DFT results

When the point defect Pr_W in WS2 (space group P-6m2) (site 1a at 0 0 0, in the growth that favours it most) is calculated with r2SCAN+rVV10 with HSE06 band edges (remark: further charges may be stable), the E_f(q = 0, E_F = E_VBM) is 6.09 eV and the E_f(q = -1, E_F = E_VBM) is 6.38 eV. When the point defect Te_Sc in VScTe2O8 (space group P21/c) (in the growth that favours it most) is calculated with r2SCAN+rVV10 with HSE06 band edges, the E_f(q = +3, E_F = E_VBM) is -4.94 eV, the E_f(q = +2, E_F = E_VBM) is -3.06 eV, the E_f(q = +1, E_F = E_VBM) is -1.57 eV and the E_f(q = 0, E_F = E_VBM) is 1.41 eV.